Simulation summary

At the PET-MAD-S 1.6 (machine-learned potential) level, Ge6SSe3Te2 (space group P3m1) shows a unit cell volume (Z = 1) of 295.7 Å³ and a volume per atom of 24.65 Å³.